crystal & space group & case & method & remark & result \\
\hline
Mg$_{2}$Nb$_{2}$O$_{7}$ & C2/m & (110) surface plane, top layer O, then O and Mg, from the bulk band edges & r²SCAN & - & surface ionization energy 8.00 eV \\
Ir$_{3}$AuZn$_{4}$ & I4/mmm & - & r²SCAN & - & interband ε2 (0.5 eV) 43; interband ε2 (0.75 eV) 31; interband ε2 (1 eV) 26; interband ε2 (1.25 eV) 26; interband ε2 (1.5 eV) 25; interband ε2 (2 eV) 18 \\
germanium diselenide (GeSe$_{2}$) & Fdd2 & missing Se atom (VSe), site 16b at 0.05 0.07 0.21, in the growth that favours it most & r2SCAN+rVV10 with HSE06 band edges & further charges may be stable; From another starting structure this defect rearranged the whole cell, so a lower form exists, its energies are upper limits, and its levels may be wrong & formation energy with Fermi level at valence band top (charge +2) 0.18 eV; formation energy with Fermi level at valence band top (charge +1) 0.74 eV; formation energy with Fermi level at valence band top (charge 0) 1.15 eV; formation energy with Fermi level at valence band top (charge -1) 2.85 eV; formation energy with Fermi level at valence band top (charge -2) 4.80 eV \\
Rh5Ga2Sb & Pbam & - & r²SCAN & - & electrons per atom (filled shells, Rh 4d) 8.4; band centre from the Fermi level (filled shells, Rh 4d) -2.58 eV; electrons per atom (filled shells, Ga 4s) 1.1; band centre from the Fermi level (filled shells, Ga 4s) -7.35 eV; electrons per atom (filled shells, Ga 4p) 2.0; band centre from the Fermi level (filled shells, Ga 4p) -3.98 eV \\
tin selenide (SnSe) & I4/m & - & r2SCAN+rVV10 shifted to the HSE06 gap & - & calculated onset above band gap 0.41 eV; onset of direct absorption at 10 per μm 2.10 eV; direct absorption at 589 nm 10 per μm; efficiency of an ideal solar cell 0.5 μm thick by direct absorption 20.1 % \\
Na$_{2}$LiPuCl$_{6}$ & R3 & - & r2SCAN+rVV10 & - & distance to the next valence band of its spin 0.23 eV; distance to the valence top of the other spin 2.55 eV \\
InVO$_{3}$ & C2 & - & r2SCAN+U & the magnetic order is undecided & largest atomic moment 1.58 μB; magnetisation 0.40 T; lead of parallel spins over the best other order 0.0 meV per magnetic atom \\
ThCr2Si2-type BaRh$_{2}$As$_{2}$ & - & - & r²SCAN & - & superconducting gap 0.17 meV; gap spread 88 %; London penetration depth 59 nm; coherence length 380 nm; Sommerfeld coefficient with phonon enhancement 11 mJ/(K² mol of formula units); states of both spins at Fermi level 0.63 per eV per atom \\
ordered YSe$_{0.25}$S$_{0.75}$ & P6$_{3}$/mmc & - & HSE06 & - & calculated band gap 0.00 eV \\
LaAg$_{2}$Sb$_{2}$ & Cmcm & - & r2SCAN+rVV10 & - & reflectance (450 nm) 49 %; reflectance (550 nm) 47 %; reflectance (633 nm) 49 %; reflectance (650 nm) 49 % \\
strontium chlorapatite (Sr$_{5}$(PO$_{4}$)$_{3}$Cl) & - & at 300 K & r²SCAN & - & lattice thermal conductivity 1.2 W/(m K); isotopically pure lattice thermal conductivity 1.2 W/(m K); lattice thermal conductivity in 100 nm grains 1.1 W/(m K); lattice thermal diffusivity 0.59 mm²/s; isochoric heat capacity 2.06 MJ/(m³ K) \\
NaBiMgBr6 & P-31c & - & r2SCAN+rVV10 & - & electron density of states mass 1.6 m_e; effective density of conduction states at 300 K 4.9e+19 per cm³; distance to the next conduction band 0.00 eV; hole mass 2.8 m_e; hole density of states mass 8.7 m_e; effective density of valence states at 300 K 6.5e+20 per cm³ \\